Calculated properties

formula & space group & functional & result \\
\hline
orthorhombic ordered In$_{0.5}$Al$_{0.5}$Sb & C222 & r2SCAN meta-GGA & volume of the conventional unit cell 204.5 Å³; number of atoms in the cell 8 \\
trigonal RbCaNpBr$_{6}$ & P-31c & r²SCAN+rVV10 & unit cell volume (Z = 2) 689.9 Å³ \\